Computed values

At the r2SCAN level, LuPbH (space group P-6m2) shows a unit cell volume (Z = 1) of 56.13 Å³ and a volume per atom of 18.71 Å³.
At the SevenNet-l3i5+D3(BJ) (machine-learned potential) level, K4SrSe2F2 (space group P4/mmm) shows a unit cell volume of 346.0 Å³ and a number of formula units Z of 1.